Simulation summary

| compound | space group | functional | N(E<sub>F</sub>) including spin-orbit coupling [per eV per atom] |
|---|---|---|---|
| rhombohedral LaPtAu<sub>4</sub> | R3m | DFT (r2SCAN) | 0.56 |